With revPBE, we obtain for pyrochlore yttrium dititanate a cell volume of 1067 Å³ and a number of atoms in the cell of 88.
Calculations on LaCeBr6 [P-6] with MACE-MPA-0 (machine-learned potential) yield a cell volume of 254.3 Å³ and a number of formula units Z of 1.
With MACE-MPA-0 (machine-learned potential), we obtain for Nb8AsP7 [Cmm2] a cell volume of 504.9 Å³, a number of atoms in the cell of 32 and a volume per atom of 15.78 Å³.
Calculations on Mg4BaGeSi2 [P4/mmm] with optB88-vdW yield a cell volume (8 atoms) of 188.8 Å³.
With r2SCAN, we obtain for rubidium auride [Cmcm] a cell volume (Z = 4) of 288.1 Å³.
With r2SCAN, we obtain for AlHgZr2 [Amm2] a cell volume (8 atoms) of 166.4 Å³.
Calculations on cotunnite-type SrH2 [Pnma] with HSE06 yield a cell volume (12 atoms) of 177.8 Å³.
Calculations on Li4SrBa [Immm] with MACE-MPA-0 (machine-learned potential) yield a cell volume of 428.6 Å³ and a number of atoms in the cell of 12.
Calculations on MnP-type rhodium monoarsenide with r2SCAN+rVV10 yield a cell volume of 123.6 Å³ and a number of atoms in the cell of 8.
Calculations on MgHg3Se2Te2 [Cmm2] with r2SCAN yield a cell volume of 508.6 Å³ and a number of formula units Z of 2.
Calculations on Ni(ClO3)2 [P21/c] with r2SCAN+U yield a cell volume of 250.0 Å³ and a number of atoms in the cell of 18.
With PET-OMat-S (machine-learned potential), we obtain for CuZnCa2Ba2 [Amm2] a cell volume of 449.2 Å³ and a number of formula units Z of 2.